Calculated properties

r2SCAN+U+rVV10 run on rubidium manganese fluoride (Rb₃Mn₂F₉) [R3̄m] finished: computed band gap = 0.00 eV
r2SCAN+rVV10 run on RaPdHgIn2 [I4mm] finished: computed band gap = 0.00 eV